DFT results

Crystal	Symmetry	Method	Result
NaScPuCl6	P-31c	r²SCAN+rVV10	E_hull 40 meV atom⁻¹; atomisation energy per atom 4.24 eV atom⁻¹; ρ 3.68 g cm⁻³; heat of formation with spin-orbit effects included -2.338 eV atom⁻¹
NaSrBeF5	C2/c	r2SCAN meta-GGA	E_hull 76 meV atom⁻¹; atomisation energy per atom 5.00 eV atom⁻¹; ρ 3.33 g cm⁻³